Sc2ZrGaN (P4/mmm), neutral Sc interstitial, 40-atom cell by OFR2 => mean density of states in a window of roughly ±0.4 eV centred on E$_F$ 0.586 states/eV per atom